At the PBEsol level, C4Ta3Zr (space group Cmmm, #65) shows a cell volume V of 181.1 Å³ and a number of formula units Z of 2.